First-principles data

Ca<sub>2</sub>BN<sub>2</sub>F (Pnma) was studied in DFT (r2SCAN), where its vibrational entropy at 50 K equals 4.8 J/(mol K), its vibrational entropy at 100 K equals 25.2 J/(mol K), its vibrational entropy at 200 K equals 75.0 J/(mol K), its vibrational entropy at 298 K equals 116.4 J/(mol K), its vibrational entropy at 600 K equals 203.4 J/(mol K) and its vibrational entropy at 1000 K equals 274.2 J/(mol K).

Within DFT (r2SCAN), WMoRuRh (Pmmm) is found to have a ΔE<sub>hull</sub> of 82 meV/atom, an energy of cohesion of 6.39 eV/atom, a D(E<sub>F</sub>) of 0.69 per eV per atom, a band-structure Sommerfeld coefficient γ<sub>band</sub> of 6.52 mJ/(mol K²), a volumetric mass density of 13.76 g/cc and a spin-orbit-corrected formation energy per atom of -0.051 eV/atom.

Ca2Pd6BiSb (C2/m) was studied in DFT (r2SCAN), where its ΔE<sub>hull</sub> equals 88 meV/atom, its energy of cohesion equals 3.92 eV/atom, its D(E<sub>F</sub>) equals 0.27 per eV per atom, its band-structure Sommerfeld coefficient γ<sub>band</sub> equals 6.4 mJ/(mol K²), its volumetric mass density equals 8.65 g/cc and its spin-orbit-corrected formation energy per atom equals -0.548 eV/atom.

Within DFT (r2SCAN), ordered Ta<sub>1.5</sub>Nb<sub>1.5</sub>B<sub>2</sub> (Amm2) is found to have a ΔE<sub>hull</sub> of 5 meV/atom, an energy of cohesion of 7.52 eV/atom, a D(E<sub>F</sub>) of 0.25 per eV per atom, a band-structure Sommerfeld coefficient γ<sub>band</sub> of 2.95 mJ/(mol K²), a volumetric mass density of 11.39 g/cc and a spin-orbit-corrected formation energy per atom of -0.724 eV/atom.

Ho<sub>2</sub>Ti<sub>3</sub>Si<sub>4</sub> (P4<sub>1</sub>2<sub>1</sub>2) was studied in DFT (r2SCAN), where its ΔE<sub>hull</sub> equals 0.0 meV/atom, its D(E<sub>F</sub>) equals 0.61 per eV per atom, its band-structure Sommerfeld coefficient γ<sub>band</sub> equals 12.96 mJ/(mol K²), its volumetric mass density equals 6.11 g/cc and its net magnetic moment excluding 4f moments equals 1.3 μB per formula unit.

Mg<sub>4</sub>As<sub>3</sub> (I-43d) was studied in DFT (r2SCAN), where its ΔE<sub>hull</sub> equals 176 meV/atom, its energy of cohesion equals 2.79 eV/atom, its D(E<sub>F</sub>) equals 0.83 per eV per atom, its band-structure Sommerfeld coefficient γ<sub>band</sub> equals 13.65 mJ/(mol K²) and its volumetric mass density equals 3.94 g/cc.

Within a learned potential, harmonic, at constant volume, without any electrons' part, on a structure that the potential relaxed and DFT didn't, Al<sub>2</sub>VO<sub>5</sub> (Cmcm) is found to have a MLIP harmonic C<sub>V</sub>(298 K) of 132.8 J/(mol K).

YbCu4Ag (F-43m) was studied in DFT (r2SCAN), where its isochoric heat capacity C<sub>V</sub> at T = 50 K equals 54.6 J/(mol K), its isochoric heat capacity C<sub>V</sub> at T = 100 K equals 108.0 J/(mol K), its isochoric heat capacity C<sub>V</sub> at T = 200 K equals 136.8 J/(mol K), its isochoric heat capacity C<sub>V</sub> at T = 298 K equals 143.4 J/(mol K), its isochoric heat capacity C<sub>V</sub> at T = 600 K equals 148.2 J/(mol K) and its isochoric heat capacity C<sub>V</sub> at T = 1000 K equals 149.4 J/(mol K).

Within DFT (r2SCAN), Sc<sub>4</sub>CuAu<sub>3</sub> (R-3m) is found to have a ΔE<sub>hull</sub> of 6 meV/atom, an energy of cohesion of 4.50 eV/atom, a D(E<sub>F</sub>) of 0.59 per eV per atom, a band-structure Sommerfeld coefficient γ<sub>band</sub> of 11.04 mJ/(mol K²), a volumetric mass density of 9.18 g/cc and a spin-orbit-corrected formation energy per atom of -0.742 eV/atom.

Y<sub>2</sub>MgZrO (P4/mmm) was studied in DFT (r2SCAN), where its ΔE<sub>hull</sub> equals 132 meV/atom, its energy of cohesion equals 4.90 eV/atom, its D(E<sub>F</sub>) equals 0.60 per eV per atom, its band-structure Sommerfeld coefficient γ<sub>band</sub> equals 7.00 mJ/(mol K²) and its volumetric mass density equals 4.90 g/cc.

Within DFT (r2SCAN), Zr<sub>3</sub>NiRhAuAl<sub>3</sub> (P-6) is found to have a ΔE<sub>hull</sub> of 5 meV/atom, an energy of cohesion of 5.39 eV/atom, a D(E<sub>F</sub>) of 0.26 per eV per atom, a band-structure Sommerfeld coefficient γ<sub>band</sub> of 5.58 mJ/(mol K²), a volumetric mass density of 7.65 g/cc and a spin-orbit-corrected formation energy per atom of -0.803 eV/atom.

Within DFT (r2SCAN), Mg2NiSn2 (C2/m) is found to have a ΔE<sub>hull</sub> of 44 meV/atom, an energy of cohesion of 3.12 eV/atom, a D(E<sub>F</sub>) of 0.31 per eV per atom, a band-structure Sommerfeld coefficient γ<sub>band</sub> of 3.70 mJ/(mol K²), a volumetric mass density of 5.55 g/cc and a spin-orbit-corrected formation energy per atom of -0.198 eV/atom.